Calculated properties

formula & space group & theory & result \\
\hline
InB$_{3}$N$_{4}$ & P$\bar{6}$m2 & rev-vdW-DF2 & cell volume V (Z = 1) 96.72 Å³ \\
Ni4BP7 & R3 & LDA & conventional cell volume (hexagonal axes, 36 atoms) 446.8 Å³ \\
Ta$_{2}$Co$_{3}$Cu & R$\bar{3}$m & EAM (force field) & unit cell volume (hexagonal axes, Z = 3) 235.7 Å³; volume per atom 13.09 Å³ \\
YPd2Si2 & I4/mmm & vdW-DF-cx & unit cell volume (10 atoms) 167.5 Å³ \\